Formula & Space group & Case & Theory & Remark & Result \\
\hline
monoclinic hafnium dioxide & - & migration of the Ti(Hf)–V(Hf) pair, q=-4 & DFT-r2SCAN & - & migration barrier height along [0 0 1] 2.37 eV; highest transition state energy for dopant hopping 2.37 eV; diffusion barrier in the (1 0 0) plane (upper limit) 2.91 eV; upper bound to the energy barrier for migration in three dimensions 3.90 eV \\
ScPtZnIn & F-43m, No. 216 & - & DFT-r2SCAN & - & E_form -0.72 eV atom⁻¹ \\
hexagonal perovskite Ba3DyRu2O9 & - & - & DFT-r2SCAN & - & principal EFG component Vzz at the Ru site -9.58 ×10²¹ V/m²; asymmetry parameter η of the Ru EFG tensor 0.00; magnitude of CQ(Ru) 107 MHz; max. NQR freq. (Ru) 32.0 MHz \\
sodium yttrium orthosilicate & Pnma, No. 62 & - & DFT-r2SCAN & - & 1D u_rms(Na) at 298 K 0.105 Å; 1D u_rms(Y) at 298 K 0.067 Å; 1D u_rms(Si) at 298 K 0.067 Å; 1D u_rms(O) at 298 K 0.085 Å \\
Sc2Ni2Zn3 & C2/m & - & DFT-r2SCAN & - & principal EFG component Vzz at the Sc site -1.86 ×10²¹ V/m²; asymmetry parameter η of the Sc EFG tensor 0.28; magnitude of CQ(Sc) 9.91 MHz; max. NQR freq. (Sc) 2.11 MHz; principal EFG component Vzz at the Ni site 4.82 ×10²¹ V/m²; asymmetry parameter η of the Ni EFG tensor 0.27 \\
Mg4RhGe & C2/c, No. 15 & - & DFT-r2SCAN & - & reflectivity for light of wavelength 450 nm 54 %; reflectivity for light of wavelength 550 nm 58 %; reflectivity for light of wavelength 633 nm 59 %; reflectivity for light of wavelength 650 nm 59 % \\
NaGeN & P63mc, No. 186 & (10-13) face & DFT-r2SCAN & may be polar & surface formation energy 0.89 J/m2 \\
Zr6GeTe2 & P-62m, No. 189 & - & DFT-r2SCAN & - & net magnetization 0.13 μB per atom \\
TlCeIn2Br6 & R3, No. 146 & - & DFT-HSE06 & - & calculated band gap 3.85 eV \\
RbNaSrCl4 & P21/m & - & r2SCAN+rVV10 shifted to the HSE06 gap & - & b-axis refractive index at 589 nm 1.60; 589 nm refractive index along an indicatrix axis inclined at 20° to a 1.61; RI at 589 nm (32° from the c axis) 1.62 \\
ZrTaNb & I4mm & on the lattice of TiTaNb & r2SCAN-L & - & density of states N(E) averaged over approximately EF ± 0.2 eV 1.478 states/eV per atom; average vF 3.563 10⁵ m/s \\
NiGaO3 & Ibca, No. 73 & - & r2SCAN+U & - & volume per atom 9.7 Å^3/atom \\